DFT results

| formula | space group | case | method | remark | result |
|---|---|---|---|---|---|
| (100)-oriented Pt7Ti surface | I4/mmm, #139 | 5.8 Å slab | PBEsol+DMFT | - | Sommerfeld coefficient γ 20.976 mJ/(mol K²) |
| Co2LiGe | Fm-3m, #225 | - | PET-OMAD-S (machine-learned potential) | - | lowest zone-center optical phonon frequency (negative if imaginary) 231.6 1/cm; mean linear expansion coefficient α at 300 K 10.79 ppm/°C; mode-averaged Grüneisen parameter at T = 300 K 1.599; heat capacity C_p at 300 K 85.84 J/(mol K); S(298.15 K) 91.04 J/(mol K) |
| PuMnLi2Se4 | P2/m, #10 | - | r2SCAN meta-GGA | - | formation energy relative to the convex hull 21 meV per atom; E_coh 3.84 eV atom⁻¹; density of states at the Fermi energy 0.37 per eV per atom; unrenormalised electronic heat capacity coefficient 6.96 mJ/(mol K²); D_calc 5.99 g/cm³; formation energy per atom including spin-orbit coupling -1.375 eV atom⁻¹ |
| Ta5Nb4Ir | P4/mmm | - | r2SCAN meta-GGA | - | formation energy relative to the convex hull 75 meV per atom; E_coh 7.41 eV atom⁻¹; density of states at the Fermi energy 1.10 per eV per atom; unrenormalised electronic heat capacity coefficient 26.0 mJ/(mol K²); D_calc 13.85 g/cm³; formation energy per atom including spin-orbit coupling -0.149 eV atom⁻¹ |
| zinc-blende BeSe | F-43m | - | r2SCAN meta-GGA | - | S_vib at 50 K 2.8 J/(mol K); S_vib at 100 K 11.2 J/(mol K); S_vib at 200 K 28.4 J/(mol K); S_vib at 298 K 42.8 J/(mol K); S_vib at 600 K 73.4 J/(mol K); S_vib at 1000 K 97.8 J/(mol K) |
| Fe2WCSn | P4/mmm, #123 | under biaxial strain of +2% in the (001) plane | PBEsol+DMFT | - | Sommerfeld coefficient γ 132.70 mJ/(mol K²) |
| Tl2Ni(H2P2O7)2·2H2O | P-1, #2 | - | r2SCAN+U+rVV10 | - | C_v(50 K) 108 J/(mol K); C_v(100 K) 202 J/(mol K); C_v(200 K) 332 J/(mol K); C_v(298 K) 425 J/(mol K); C_v(600 K) 586 J/(mol K); C_v(1000 K) 673 J/(mol K) |
| Ga3MnTi4 | Pmm2, #25 | - | r2SCAN meta-GGA | - | formation energy relative to the convex hull 84 meV per atom; E_coh 4.18 eV atom⁻¹; density of states at the Fermi energy 0.66 per eV per atom; unrenormalised electronic heat capacity coefficient 12.48 mJ/(mol K²); D_calc 5.96 g/cm³ |
| InMn2P2 | Cmmm, #65 | - | PBEsol+DMFT | not the ground state | Sommerfeld coefficient γ 46.570 mJ/(mol K²) |
| MoW3Te2Se2S4 | P3m1, #156 | - | r2SCAN+rVV10 | - | formation energy relative to the convex hull 94 meV per atom; E_coh 5.09 eV atom⁻¹; density of states at the Fermi energy 0.06 per eV per atom; unrenormalised electronic heat capacity coefficient 1.7 mJ/(mol K²); D_calc 8.06 g/cm³; formation energy per atom including spin-orbit coupling -0.574 eV atom⁻¹ |
| Ga2V3N | P4_132, #213 | - | r2SCAN meta-GGA | - | S_vib at 50 K 4.8 J/(mol K); S_vib at 100 K 30.0 J/(mol K); S_vib at 200 K 89.4 J/(mol K); S_vib at 298 K 136.8 J/(mol K); S_vib at 600 K 232.2 J/(mol K); S_vib at 1000 K 306.6 J/(mol K) |
| Mo2MgO4 | Fd-3m, #227 | P = 3 GPa | PBEsol+DMFT | - | Sommerfeld coefficient γ 4.305 mJ/(mol K²) |
| Mo2PtNi | Pmmm | - | PET-OMAD-S (machine-learned potential) | - | lowest zone-center optical phonon frequency (negative if imaginary) 109.2 1/cm; mean linear expansion coefficient α at 300 K 8.748 ppm/°C; mode-averaged Grüneisen parameter at T = 300 K 2.450; heat capacity C_p at 300 K 96.28 J/(mol K); S(298.15 K) 131.04 J/(mol K) |
| InAg2Ba4 | R-3m, #166 | - | r2SCAN meta-GGA | - | formation energy relative to the convex hull 52 meV per atom; E_coh 2.61 eV atom⁻¹; density of states at the Fermi energy 0.64 per eV per atom; unrenormalised electronic heat capacity coefficient 10.64 mJ/(mol K²); D_calc 5.15 g/cm³ |
| In4Rh5Zr | P4/mmm, #123 | - | r2SCAN meta-GGA | - | formation energy relative to the convex hull 44 meV per atom; E_coh 4.86 eV atom⁻¹; density of states at the Fermi energy 0.48 per eV per atom; unrenormalised electronic heat capacity coefficient 11.3 mJ/(mol K²); D_calc 10.57 g/cm³ |
| RuZr2Ge2 | P4/mbm, #127 | - | PBEsol+DMFT | - | Sommerfeld coefficient γ 3.570 mJ/(mol K²) |
| AgRhMg5 | P4/mmm, #123 | - | r2SCAN meta-GGA | - | formation energy relative to the convex hull 64 meV per atom; E_coh 2.61 eV atom⁻¹; density of states at the Fermi energy 0.36 per eV per atom; unrenormalised electronic heat capacity coefficient 5.95 mJ/(mol K²); D_calc 4.02 g/cm³ |
| MoCu2Se4 | C2, #5 | - | PBEsol+DMFT | - | Sommerfeld coefficient γ 2.660 mJ/(mol K²) |
| RuSrN3 | P2/m, #10 | - | r2SCAN meta-GGA | - | C_v(50 K) 21.0 J/(mol K); C_v(100 K) 48.5 J/(mol K); C_v(200 K) 79.5 J/(mol K); C_v(298 K) 94.5 J/(mol K); C_v(600 K) 112.5 J/(mol K); C_v(1000 K) 119.5 J/(mol K) |
| TaHfN3 | Pnma, #62 | - | r2SCAN, harmonic, at constant volume | - | r²SCAN-calculated harmonic lattice heat capacity C_v at 298 K 90.5 J/(mol K) |
| (100)-oriented Ga2NiRhSr surface | I-4m2, #119 | 6.2 Å slab | PBEsol+DMFT | - | Sommerfeld coefficient γ 7.435 mJ/(mol K²) |
| PdPtCo2 | Pmmm, #47 | lattice fixed to that of Co2PtCu | PBEsol+DMFT | - | Sommerfeld coefficient γ 62.68 mJ/(mol K²) |
| AlGaAg2Y4 | R-3m, #166 | - | r2SCAN meta-GGA | - | formation energy relative to the convex hull 16 meV per atom; E_coh 4.04 eV atom⁻¹; density of states at the Fermi energy 0.58 per eV per atom; unrenormalised electronic heat capacity coefficient 10.96 mJ/(mol K²); D_calc 5.84 g/cm³ |
| Ag2InTe3 | Cc | - | r2SCAN, harmonic, at constant volume | - | r²SCAN-calculated harmonic lattice heat capacity C_v at 298 K 146.4 J/(mol K) |
| Al2AgLa | Cmcm, #63 | - | r2SCAN meta-GGA | - | formation energy relative to the convex hull 38 meV per atom; E_coh 3.92 eV atom⁻¹; density of states at the Fermi energy 0.61 per eV per atom; unrenormalised electronic heat capacity coefficient 5.72 mJ/(mol K²); D_calc 5.44 g/cm³ |
| PtIr3Ti4Ge4 | P-43m, #215 | - | PBEsol+DMFT | - | Sommerfeld coefficient γ 41.10 mJ/(mol K²) |
| VP4 (vanadium tetraphosphide) | C2/c, #15 | - | r2SCAN meta-GGA | - | formation energy relative to the convex hull 21 meV per atom; E_coh 4.07 eV atom⁻¹; density of states at the Fermi energy 0.24 per eV per atom; unrenormalised electronic heat capacity coefficient 2.90 mJ/(mol K²); D_calc 3.56 g/cm³ |
| Ba4SiI3 | P2/c, #13 | - | r2SCAN+rVV10 | - | formation energy relative to the convex hull 0.0 meV per atom; E_coh 3.67 eV atom⁻¹; density of states at the Fermi energy 0.35 per eV per atom; unrenormalised electronic heat capacity coefficient 6.64 mJ/(mol K²); D_calc 4.67 g/cm³; formation energy per atom including spin-orbit coupling -1.404 eV atom⁻¹ |
| Al2Au8Mn | P-1, #2 | - | r2SCAN meta-GGA | - | formation energy relative to the convex hull 25 meV per atom; E_coh 3.68 eV atom⁻¹; density of states at the Fermi energy 0.26 per eV per atom; unrenormalised electronic heat capacity coefficient 6.7 mJ/(mol K²); D_calc 14.68 g/cm³; formation energy per atom including spin-orbit coupling -0.253 eV atom⁻¹ |
| La2Pd2O3N | Fmmm | - | PBEsol+DMFT | - | Sommerfeld coefficient γ 5.128 mJ/(mol K²) |
| AlInHf4C2 | P-6m2, #187 | - | r2SCAN meta-GGA | - | formation energy relative to the convex hull 26 meV per atom; E_coh 6.63 eV atom⁻¹; density of states at the Fermi energy 0.25 per eV per atom; unrenormalised electronic heat capacity coefficient 4.64 mJ/(mol K²); D_calc 10.7 g/cm³; formation energy per atom including spin-orbit coupling -0.797 eV atom⁻¹ |
| Ag2RhMg3 | - | thin film exposing the (101) face, film thickness ~9 Å, plane indexed on the ordered lattice | PBEsol+DMFT | - | Sommerfeld coefficient γ 5.820 mJ/(mol K²) |